Computed values

CdBeTe2 (#156) by r2SCAN+rVV10 → net moment 0.00 μB/formula unit
Pr4As3 (I-43d) by r²SCAN (remark: 4f moments left out) → total magnetic moment per formula unit 0.00 μB
RbPuWO6 (Imma) by r²SCAN → magnetic moment 0.00 μB per formula unit
Te2Br (#12) by rev-vdW-DF2 → total spin moment 0.00 μB/formula unit
Li3Te2 (#129) by r²SCAN → total magnetic moment per formula unit 0.00 μB
CoAl2SO8 (Cmmm) by DFT-LDA (remark: another spin order may be lower) → net moment 1.01 μB/formula unit
Ti3NbN5 (#63) by r²SCAN → magnetic moment per formula unit 0.00 μB
KAu3Pb6 (P21/m) by r²SCAN → total spin moment 0.00 μB/formula unit